First-principles data

Ni3RhZn4 (space group Pmmm); r2SCAN; interband contribution to ε_2 at 3 eV: 8.0; interband contribution to ε_2 at 5 eV: 9.1
CaRh4Bi12 (space group Im-3); r²SCAN+rVV10; interband contribution to ε_2 at 3 eV: 15; interband contribution to ε_2 at 5 eV: 6.2
Sc6AsTe3Se2 (space group C2/m); r2SCAN; interband contribution to ε_2 at 0.5 eV: 42; interband contribution to ε_2 at 0.75 eV: 12; interband contribution to ε_2 at 1 eV: 7.1; interband contribution to ε_2 at 1.25 eV: 13; interband contribution to ε_2 at 1.5 eV: 14; interband contribution to ε_2 at 2 eV: 5.5
Ta2Mo (space group P4/mmm); r2SCAN; interband contribution to ε_2 at 0.5 eV: 72; interband contribution to ε_2 at 0.75 eV: 57; interband contribution to ε_2 at 1 eV: 35; interband contribution to ε_2 at 1.25 eV: 21; interband contribution to ε_2 at 1.5 eV: 19; interband contribution to ε_2 at 2 eV: 18